{"compound": "Ag1 Al2 Cu1 S3 Te1", "space_group": "P1, triclinic", "method": "DFT (r2SCAN)", "unit cell volume [Å³]": 173.9, "number of formula units Z": 1, "volume per atom [Å³]": 21.74}
{"compound": "Cd1 Hg1 Se8 Zn6", "space_group": "Cm, monoclinic", "method": "SevenNet-0 (machine-learned potential)", "unit cell volume [Å³]": 807.9, "number of formula units Z": 2, "volume per atom [Å³]": 25.25}
{"compound": "Bi1 Cl1 Cu3 O8 Se2", "space_group": "Pmmn, orthorhombic", "method": "r²SCAN+rVV10", "unit cell volume [Å³]": 435.6, "number of formula units Z": 2}
{"compound": "Si1 Ta4 Zn1", "space_group": "P4/mcc, tetragonal", "method": "DFT (r2SCAN)", "unit cell volume (12 atoms) [Å³]": 194.6}
{"compound": "ordered Sc₀.₅In₀.₂₅Al₀.₂₅N", "space_group": "Cm, monoclinic", "method": "DFT (PBEsol)", "unit cell volume (16 atoms) [Å³]": 173.1}
{"compound": "Fe3 Ru1 Si4", "space_group": "R3, rhombohedral", "method": "DFT (PBEsol)", "unit cell volume (hexagonal axes) [Å³]": 270.8, "number of atoms in the cell": 24}
{"compound": "Pd7SnP2", "space_group": "I4/mmm", "method": "DFT (r2SCAN)", "unit cell volume (20 atoms) [Å³]": 310.6, "volume per atom [Å³]": 15.53}
{"compound": "rhombohedral CrCl₃", "space_group": "R-3, rhombohedral", "method": "r²SCAN+U+rVV10", "unit cell volume (hexagonal axes, 24 atoms) [Å³]": 533.0, "volume per atom [Å³]": 22.21}
{"compound": "4H-Ge", "method": "GFN1-xTB (tight binding)", "unit cell volume [Å³]": 195.1, "number of atoms in the cell": 8}
{"compound": "In4SnSe8", "space_group": "R3m", "method": "r²SCAN+rVV10", "unit cell volume (hexagonal axes, Z = 3) [Å³]": 1047}
{"compound": "Al1 B3 N4", "space_group": "R3m, rhombohedral", "method": "GFN1-xTB (tight binding)", "unit cell volume (hexagonal axes, 24 atoms) [Å³]": 173.4}
{"compound": "Ba1 F5 La1", "space_group": "C2/c, monoclinic", "method": "DFT (r2SCAN)", "unit cell volume (Z = 4) [Å³]": 462.6}